MnAgCuAl in F-43m, cubic, under biaxial strain of -2% in the (001) plane by DFT-PBEsol -> density 7.485 g/cm³, mean nearest-neighbor separation 2.635 angstrom, shortest center-to-vertex distance in the Ag coordination polyhedron 2.635 angstrom, longest Ag bond length in the first coordination shell 2.635 angstrom, out-of-plane strain normal to (001) 3.927 %